First-principles data

compound & method & remark & work of separation [J/m²] \\
\hline
P63/mmc Ti2GaN(10-10) on I41/amd ZrSiO4(100) & r2SCAN+rVV10 & this method failed a lab check: work of separation & 0.76 \\
Be(10-10) on top of GaBO$_{3}$(10-14) & r2SCAN+rVV10 & this method failed a lab check: work of separation & 1.10 \\